SbSiTe3 (R-3), Se on Te's site, in the growth that favours it most
functional: r2SCAN+rVV10 with HSE06 band edges
defect formation energy at mid-gap: 0.17 eV

ZrSi2O6 (C2/c)
functional: r2SCAN meta-GGA
formation energy: -3.2 eV per atom

lanthanum scandium aluminum oxide La2ScAlO6 (P21/c)
functional: r2SCAN shifted to the HSE06 gap
threshold energy for direct absorption of 1 per micrometer: 6.05 eV
computed absorption onset energy minus bandgap: 0.14 eV
threshold energy for direct absorption of 10 per micrometer: 6.22 eV
absorption coefficient at 589 nm from direct transitions: 0.00 per μm
theoretical maximum power conversion efficiency of a 0.5 μm thick solar cell from direct absorption: 0.0 %

lithium barium neptunium telluride LiBaNpTe3 (Cmcm)
functional: r2SCAN+rVV10
⟨q_Bader⟩(Li): 0.87 e
⟨q_Bader⟩(Ba): 1.43 e
⟨q_Bader⟩(Np): 1.66 e
⟨q_Bader⟩(Te): -1.32 e

barium selenide Ba2Se3 (C2/m)
functional: r2SCAN+rVV10
energy above the hull (EAH): 70 meV atom⁻¹
atomization energy per atom: 4.39 eV per atom
crystal density: 5.05 g/cc

manganese iron aluminum oxide Mn2FeAlO6 (P1)
functional: HSE06 hybrid DFT
computed VBM–CBM gap: 1.8 eV

SO3 (P21/c)
functional: r2SCAN+rVV10
remark: without LO-TO splitting
ω_max(Γ): 1523 cm⁻¹

Ca-Mg-Pd-In compound CaMgPd2In4 (Amm2)
functional: r2SCAN meta-GGA
unscreened Drude plasma energy: 4.91 eV
lowest of the three principal unscreened plasma energies: 4.32 eV
lowest bulk plasmon energy: 11.59 eV
LSPR quality factor −ε′/ε″ (λ = 633 nm): 0.40
absorptance averaged over the solar spectrum in the opaque limit: 34 %
luminous transmittance T_lum for a 10 nm thin film: 25 %

KCuHfSe2S (Cmcm)
functional: r2SCAN shifted to the HSE06 gap
computed absorption onset energy minus bandgap: 0.08 eV
threshold energy for direct absorption of 10 per micrometer: 2.56 eV
absorption coefficient at 589 nm from direct transitions: 4.7 per μm
theoretical maximum power conversion efficiency of a 0.5 μm thick solar cell from direct absorption: 30.5 %

TiSi2 (111) (Fddd) contact on BaO (100)
functional: r2SCAN+rVV10 with HSE06 band edges
remark: this method failed a lab check: a barrier's change between two metals on one substrate
n-type SBH: 0.448 eV
p-type SBH: 2.78 eV

ordered MoTe0.5SeS0.5 (P3m1)
functional: r2SCAN+rVV10
CIELAB lightness: 72
redness (a*): -2
colour coordinate b*: -2
colour coordinate C* (CIELAB): 3

Ba2AuSb (Fm-3m)
functional: r2SCAN+rVV10 and r2SCAN
electron Fröhlich coupling constant: 0.399
conduction-band polaron binding energy: 6.0 meV
polaron mass for electrons: 0.20 m₀
mean polar LO phonon energy: 15 meV